Simulation summary

SrCaF4 (space group I4_1/amd, no. 141) by r²SCAN -> 2p orbital population per F atom (occupied states) 5.8, centroid of the occupied F 2p PDOS (E_VBM = 0) -0.97 eV
NiRh5Ga6 (space group C2/m, no. 12) by r²SCAN -> 3d orbital population per Ni atom (occupied states) 8.9, barycentre of the filled part of the Ni 3d band referenced to the Fermi energy -2.17 eV, 4d orbital population per Rh atom (occupied states) 8.4, barycentre of the filled part of the Rh 4d band referenced to the Fermi energy -3.14 eV, 4s orbital population per Ga atom (occupied states) 1.0, barycentre of the filled part of the Ga 4s band referenced to the Fermi energy -8.17 eV
Ti6O (space group P-31c, no. 163) by r²SCAN -> 3d orbital population per Ti atom (occupied states) 2.9, barycentre of the filled part of the Ti 3d band referenced to the Fermi energy -1.39 eV, 2p orbital population per O atom (occupied states) 4.9, barycentre of the filled part of the O 2p band referenced to the Fermi energy -7.52 eV
Sc6Zr3In (space group P2_1/m, no. 11) by r²SCAN -> 5p orbital population per In atom (occupied states) 2.7, barycentre of the filled part of the In 5p band referenced to the Fermi energy -2.09 eV
LiMnF4·H2O (space group Pnma) by r²SCAN+U -> 3d orbital population per Mn atom (occupied states) 4.7, centroid of the occupied Mn 3d PDOS (E_VBM = 0) -3.68 eV, 2p orbital population per O atom (occupied states) 5.1, centroid of the occupied O 2p PDOS (E_VBM = 0) -3.85 eV, 1s orbital population per H atom (occupied states) 0.3, centroid of the occupied H 1s PDOS (E_VBM = 0) -7.07 eV
AgCu2GeF8 (space group P-1, no. 2) by r²SCAN+U -> 4d orbital population per Ag atom (occupied states) 9.9, barycentre of the filled part of the Ag 4d band referenced to the Fermi energy -2.24 eV, 3d orbital population per Cu atom (occupied states) 9.5, barycentre of the filled part of the Cu 3d band referenced to the Fermi energy -2.89 eV, 4s orbital population per Ge atom (occupied states) 0.5, barycentre of the filled part of the Ge 4s band referenced to the Fermi energy -11.05 eV
Tl3PuF7 (space group Cm) by r²SCAN+U -> 6s orbital population per Tl atom (occupied states) 1.8, centroid of the occupied Tl 6s PDOS (E_VBM = 0) -2.11 eV, 6p orbital population per Tl atom (occupied states) 0.4, centroid of the occupied Tl 6p PDOS (E_VBM = 0) -3.05 eV, 6d orbital population per Pu atom (occupied states) 1.2, centroid of the occupied Pu 6d PDOS (E_VBM = 0) -3.96 eV
SrAl12 (space group I4/mmm, no. 139) by r²SCAN -> 3p orbital population per Al atom (occupied states) 2.1, barycentre of the filled part of the Al 3p band referenced to the Fermi energy -4.12 eV
ZnSnO2 (space group C2/m, no. 12) by r²SCAN -> 3d orbital population per Zn atom (occupied states) 9.9, centroid of the occupied Zn 3d PDOS (E_VBM = 0) -5.60 eV, 5s orbital population per Sn atom (occupied states) 1.5, centroid of the occupied Sn 5s PDOS (E_VBM = 0) -4.63 eV, 5p orbital population per Sn atom (occupied states) 1.3, centroid of the occupied Sn 5p PDOS (E_VBM = 0) -3.36 eV
PdPt4Zn5 (space group P4/mmm, no. 123) by r²SCAN -> 4d orbital population per Pd atom (occupied states) 9.6, barycentre of the filled part of the Pd 4d band referenced to the Fermi energy -3.18 eV, 5d orbital population per Pt atom (occupied states) 9.3, barycentre of the filled part of the Pt 5d band referenced to the Fermi energy -3.43 eV, 3d orbital population per Zn atom (occupied states) 10, barycentre of the filled part of the Zn 3d band referenced to the Fermi energy -7.43 eV
Ba2LaRh (space group R3m, no. 160) by r²SCAN -> 5p orbital population per Ba atom (occupied states) 6.0, barycentre of the filled part of the Ba 5p band referenced to the Fermi energy -14.30 eV, 5d orbital population per La atom (occupied states) 2.1, barycentre of the filled part of the La 5d band referenced to the Fermi energy -1.78 eV, 4f orbital population per La atom (occupied states) 0.2, barycentre of the filled part of the La 4f band referenced to the Fermi energy -2.11 eV
Na2SnGeSe4 (space group Pmn21) by r²SCAN+rVV10 -> 4p orbital population per Se atom (occupied states) 4.7, centroid of the occupied Se 4p PDOS (E_VBM = 0) -2.02 eV